| formula | space group | functional | result |
|---|---|---|---|
| Rh5Zn2GeB2 | P4/mbm | r²SCAN | conventional cell volume (20 atoms) 247.0 Å³; volume per atom 12.35 Å³ |
| cubic Nd6TbSe8 | Fm-3m | r²SCAN | conventional cell volume (Z = 4) 1681 Å³ |
| pyrochlore Lu2Ti2O7 | Fd-3m | PBE | conventional cell volume 1028 Å³; number of atoms in the cell 88 |
| RhReSb2Te2 | P21 | r²SCAN | conventional cell volume 276.4 Å³; number of atoms in the cell 12 |